First-principles data

Task: estimate the PET-MAD, on structures that it relaxed and DFT didn't result for Ti3P-type Ta3Ge(110) surface (remark: on (110), next to Ta).
Answer: dissociation barrier of adsorbed H2 (MLIP, on MLIP-relaxed structures) 0.07 eV, transition-state energy E_TS for dissociative adsorption of H2 (ML force field for both relaxation and energies) -0.34 eV and dissociative adsorption energy of H2 with fragments on neighboring sites, relaxed and evaluated with a machine-learned potential -1.74 eV